We ran HSE06, with r²SCAN's spin-orbit correction on Ca2ScIn2GaO8 in Pmc21 (wavelength: 193, thickness: 2000, diameter: 80, bias: 5, gap: HSE06, bands: semilocal) and found that its computed bandgap of the photodiode absorber is 4.29 eV. When Pd8Ge2Si in C2/m is calculated with DFT-r2SCAN, the electric field gradient (EFG) Vzz at germanium nuclei is -2.66 ×10²¹ V/m², the EFG asymmetry parameter η at the Ge site is 0.45, the modulus of the germanium nuclear quadrupole coupling e²Qq/h is 12.6 MHz, the highest Ge NQR frequency is 2.07 MHz, the electric field gradient (EFG) Vzz at silicon nuclei is -0.76 ×10²¹ V/m² and the EFG asymmetry parameter η at the Si site is 0.66. When Cu2AuSbS4 in I-42m is calculated with DFT-r2SCAN (remark: has imaginary modes; without LO-TO splitting), the highest optical phonon frequency at Γ is 321 cm-1. When Sn2Sb2Te5 in P-3m1 is calculated with HSE06 with spin–orbit coupling, the relaxation-time-normalized electrical conductivity of the undoped crystal parallel to the a axis at room temperature is 0.038 ×10¹⁸ per Ω m s, the relaxation-time-normalized electrical conductivity of the undoped crystal parallel to the a axis at 600 K is 0.76 ×10¹⁸ per Ω m s, the relaxation-time-normalized electrical conductivity of the undoped crystal parallel to the a axis at 900 K is 2.9 ×10¹⁸ per Ω m s, the intrinsic electrical conductivity in the c direction divided by the relaxation time at room temperature is 0.010 ×10¹⁸ per Ω m s, the intrinsic electrical conductivity in the c direction divided by the relaxation time at 600 K is 0.27 ×10¹⁸ per Ω m s and the intrinsic electrical conductivity in the c direction divided by the relaxation time at 900 K is 1.2 ×10¹⁸ per Ω m s. When Rb2PaTe3O12 in R-3m is calculated with DFT-r2SCAN, the color coordinate L* is 36, the CIELAB a* is 0.00, the CIE 1976 b* coordinate is -9 and the C* (CIELAB color) is 9. When Rb2Si4O9 in P-1 is calculated with r²SCAN0, the net magnetization is 0.00 μB/atom. When V7Ga3 in C2/m is calculated with DFT-r2SCAN, the enthalpy of formation is -0.26 eV/atom. We ran DFT-r2SCAN on FeNi4 in Immm and found that its Ni–Ni nearest-neighbor distance is 2.45 Å and its Fe–Fe nearest-neighbor distance is 2.48 Å. When RbScGeTe3 in P21/m is calculated with r²SCAN+rVV10, the density of states effective mass for electrons is 1.3 m0, the CB effective density of states at room temperature is 3.9e+19 per cm³, the energy separation between the two lowest conduction bands is 0.24 eV, the effective mass of holes is 1.2 m0, the mh* (DOS) is 3.2 m0 and the hole effective density of states (Nv) at room temperature is 1.4e+20 per cm³. We ran SCAN+rVV10 on RbKF2 in R-3m and found that its computed lowest direct bandgap is 6.635 eV. We ran DFT-r2SCAN on CsReF6 in R-3 and found that its incompressibility is 14 GPa. When NaSiBO4 in P63 is calculated with DFT-r2SCAN, the upper bound on the polarization switching barrier is 387 meV/atom, the polar well depth ΔE per atom (upper bound) is 111 meV/atom, the intrinsic coercive field Ec (upper bound) is 232 MV/cm and the excess energy of the non-polar reference phase over the polar crystal is 111 meV/atom. When LuMo6Se8 in R-3 is calculated with DFT-r2SCAN, the modulus of the molybdenum nuclear quadrupole coupling e²Qq/h is 1.77 MHz and the highest Mo NQR frequency is 0.481 MHz. We ran r²SCAN with HSE06 band edges on H_i in Cu2CdSnSe3S in Cm (in the growth that favours it most) and found that its formation energy E_f of the defect with charge +1 for a Fermi level at the top of the valence band is 0.89 eV, its formation energy E_f of the defect with charge 0 for a Fermi level at the top of the valence band is 1.62 eV and its formation energy E_f of the defect with charge -1 for a Fermi level at the top of the valence band is 2.75 eV. We ran DFT-r2SCAN on Rh2SnAs in Pmn21 and found that its enthalpy of formation is -0.53 eV/atom. We ran r²SCAN+rVV10 on Bi2Se2S in R3m and found that its average QTAIM charge of Bi is 1.18 e, its average QTAIM charge of Se is -0.77 e and its average QTAIM charge of S is -0.82 e. We ran HSE06 with spin–orbit coupling on hole-type charge carriers in K4P3 in Cmcm and found that its 300 K Seebeck coefficient when doped to 1e+18 carriers per cubic centimeter is 0 μV/K, its 300 K Seebeck coefficient when doped to 1e+19 carriers per cubic centimeter is 0 μV/K, its 300 K Seebeck coefficient when doped to 1e+20 carriers per cubic centimeter is 0 μV/K and its 300 K Seebeck coefficient when doped to 1e+21 carriers per cubic centimeter is -2 μV/K. We ran DFT-r2SCAN on ZrNiAl in P-62c and found that its dNN(Ni–Al) is 2.43 Å and its dNN(Zr–Ni) is 2.70 Å. When SrBi2ZrO6 in R3 (at 8 GPa) is calculated with DFT-PBEsol, the lowest ω_opt(Γ) (< 0 if imaginary) is 102.5 cm-1, the average ε∞ is 5.975, the directionally averaged long-wavelength refractive index is 2.444 and the linear birefringence (e-ray index minus o-ray index) is -0.111. When CuZn3 in P63/mmc is calculated with DFT-r2SCAN, the bare Drude plasma energy is 9.28 eV, the lowest principal unscreened plasma frequency is 9.12 eV, the lowest plasmon energy ħω_pl is 12.69 eV, the solar absorptance at zero transmittance is 24 %, the visible light transmittance of a 10 nm film is 17 % and the hyperbolic bandwidth is 0.00 eV. We ran DFT-r2SCAN on the (112) facet of ErZrIr6 in P4/mmm and found that its E_vac − EF is 4.39 eV. We ran PBEsol+D3(BJ) on Ga4AlBN6 in R3 (+2% uniaxial strain along [0001], other dimensions held) and found that its computed lowest direct bandgap is 2.491 eV. When Hf0.85Ta0.09Si0.06O2.045 glass is calculated with r²SCAN+rVV10 (remark: a learned potential made the glass), the specific heat capacity in the harmonic approximation at 500 K is 0.331 J/(g K) and the specific heat capacity in the harmonic approximation at 600 K is 0.343 J/(g K). We ran DFT-r2SCAN on Y2ScAs2 in P4/mbm and found that its Y 4d PDOS per atom integrated over occupied states is 2.2, its Sc 3d PDOS per atom integrated over occupied states is 1.7, its barycentre of the filled part of the Sc 3d band referenced to the Fermi energy is -1.75 eV, its As 4s PDOS per atom integrated over occupied states is 1.5, its barycentre of the filled part of the As 4s band referenced to the Fermi energy is -11.42 eV and its As 4p PDOS per atom integrated over occupied states is 3.9. When the junction between β-Ga1.75Al0.25O3 and β-Ga1.75In0.25O3 grown on β-Ga1.75In0.25O3(010) is calculated with a dielectric-dependent hybrid with spin–orbit coupling, the electron barrier from β-Ga1.75Al0.25O3 into β-Ga1.75In0.25O3 is -0.403 eV, the computed bandgap of β-Ga1.75Al0.25O3 is 5.046 eV and the computed bandgap of β-Ga1.75In0.25O3 is 4.747 eV. When MgNi6Al5 in Immm is calculated with DFT-r2SCAN, the Re(ε) at 633 nm is -0.10 and the imaginary part of the relative permittivity at 633 nm is 7.6. We ran DFT-PBEsol on Ga2Al2As3Sb in P3m1 and found that its GH is 36.02 GPa, its polycrystalline Young's modulus (Hill) is 91.19 GPa, its single-crystal elastic constant C11 is 117.3 GPa, its single-crystal elastic constant C12 is 44.72 GPa, its single-crystal elastic constant C13 is 30.66 GPa and its single-crystal elastic constant C33 is 137.6 GPa. When TlEuMo2O8 in P4/nnc (at 300 K) is calculated with DFT-r2SCAN, the lattice component of thermal conductivity (κl) is 1.1 W/mK, the κL (isotopically pure) is 1.1 W/mK, the lattice thermal conductivity κL for 100 nm grains is 1.0 W/mK, the lattice heat diffusivity is 0.52 mm²/s, the constant-volume heat capacity is 2.07 MJ/(m³ K) and the anharmonic linewidth/frequency (heat-capacity-weighted, %) is 4.6. When AlBN2 in P-4m2 is calculated with DFT-PBEsol (remark: without LO-TO splitting), the highest optical phonon frequency at Γ is 938 cm-1. We ran DFT-r2SCAN on SrRh3P3 in C2/m and found that its dNN(Rh–P) is 2.22 Å and its dNN(Sr–P) is 3.21 Å. When Zr2TiFe4As4 in Pm is calculated with DFT-r2SCAN, the net magnetization is 0.00 μB/atom. We ran DFT-r2SCAN on Cr2SeS2 in Immm and found that its me* along b is 0.28 m0, its effective mass of electrons along the crystallographic a axis is 7.7 m0 and its electron effective mass along [001] is 17 m0.